DFT results

At the r2SCAN + spin-orbit coupling level, electrons in the conduction band of Ba2SrWO6 (#148) shows a peak relaxation-time-normalized power factor at 300 K of 14 ×10¹⁰ W/(m K² s), a peak relaxation-time-normalized power factor at 600 K of 34 ×10¹⁰ W/(m K² s) and a peak relaxation-time-normalized power factor at 900 K of 47 ×10¹⁰ W/(m K² s).

At the r2SCAN+rVV10 level, CeCu2Se3 (P21/m) shows a mean Bader charge on cerium atoms of 1.75 e, a mean Bader charge on copper atoms of 0.38 e and a mean Bader charge on selenium atoms of -0.84 e.

According to r2SCAN meta-GGA, Cu2GeTeS2 (#44) has a ΔE_hull of 25 meV/atom, an energy of cohesion of 3.61 eV/atom, a density of 5.19 g/cm^3 and a ΔHf (incl. SOC) of -0.298 eV/atom.

According to r2SCAN+rVV10, cubic InSb(111)A on a rhombohedral Al2O3(0001) substrate has an interfacial work of separation of 0.90 J m-2 and a shortest film–substrate distance of 2.39 Å.

At the r2SCAN+U level, AgNiPd2O6 (#12) shows a mean Bader charge on silver atoms of 0.83 e, a mean Bader charge on nickel atoms of 1.43 e, a mean Bader charge on palladium atoms of 1.46 e and a mean Bader charge on oxygen atoms of -0.86 e.

According to r2SCAN+rVV10, SmAm4Se5 (#166) has a 11 component of the elastic stiffness tensor in Voigt notation of 111 GPa, a 12 component of the elastic stiffness tensor in Voigt notation of 28.3 GPa, a 13 component of the elastic stiffness tensor in Voigt notation of 45.6 GPa, a 33 component of the elastic stiffness tensor in Voigt notation of 90.6 GPa, a 44 component of the elastic stiffness tensor in Voigt notation of 60.1 GPa and a 14 component of the elastic stiffness tensor in Voigt notation of 26.5 GPa.

According to r2SCAN+rVV10, the V(O)⁰ defect (next to 1 Ca, 1 In and 1 Os) in double perovskite Ca2OsInO6 (supercell of 40 atoms) (remark: not the ground state) has a net spin magnetization integrated over the cell of 12 μB and a highest spin magnetic moment among all atomic sites of 1.611 μB.

According to r2SCAN+U+rVV10, Al2TiBr8 (#58) has an average QTAIM atomic volume of Al of 5.4 Å3, an average QTAIM atomic volume of Ti of 13.0 Å3 and an average QTAIM atomic volume of Br of 38.8 Å3.